DFT results

orthorhombic Fe$_{2}$MnGa in Immm, no. 71
functional: r2SCAN with spin-orbit coupling, self-consistent
MAE per unit volume K in r2SCAN with self-consistent spin-orbit coupling: 0.18 MJ/m³
E$_{MCA}$ per magnetic atom (self-consistent r2SCAN+SOC): 0.0192 meV